Computed values

Formula; Space group; Method; Remark; Total spin moment per formula unit [μB]
Li2Sn; Cmcm; DFT (r2SCAN); -; 0.00
LiPbBr3; No. 63; DFT (r2SCAN); -; 0.00
lithium magnesium germanate; No. 7; DFT (r2SCAN); -; 0.00
CsC3N3Se3; No. 15; r²SCAN+rVV10; -; 0.00
Na8SnO6; No. 148; r²SCAN+rVV10; -; 0.00
Mn2IrTe6; P-31m; r²SCAN+rVV10; -; 0.00
CaMg8Cu4; No. 139; DFT (r2SCAN); -; 0.00
GaNbO3; Pc; DFT (r2SCAN); -; 0.00
Sr2SiS4; No. 11; r²SCAN+rVV10; -; 0.00
LaPrAl4; No. 216; DFT (r2SCAN); 4f moments left out; 0.00
Nd2SbO; No. 129; DFT (r2SCAN); 4f moments left out; 0.00
Er2CCl2; No. 164; HISS; another spin order may be lower; 6.0
Zr5AlPb3; P63/mcm; DFT (r2SCAN); -; 0.00
ThSnS; No. 129; DFT (r2SCAN); -; 0.00
Ba4Au3Ga; No. 25; DFT (r2SCAN); -; 0.00
La2FeGa10; No. 139; DFT (r2SCAN); -; 0.00
CaTl3; No. 221; DFT (r2SCAN); -; 0.00
CdFeF5; No. 71; r²SCAN+U; -; 0.00
LaMnAl; No. 74; DFT (r2SCAN); -; 0.00
monoclinic GaAlO3; -; DFT (r2SCAN); -; 0.00
CrMnSe4; No. 10; DFT (r2SCAN); -; 5.32
Ru3Rh2Co2; No. 12; DFT (PBEsol); another spin order may be lower; 2.38
Cr2SeSCl2; Pmm2; r²SCAN+rVV10; the magnetic order is undecided; 6.0
TiFe6Ge4Si2; P6/mmm; HSE12s; another spin order may be lower; 0.64